Computed values

monoclinic MnNb4 (space group C2/m) by DFT-HSE06 => density of states within about 0.2 eV of the Fermi level 0.644 states/eV per atom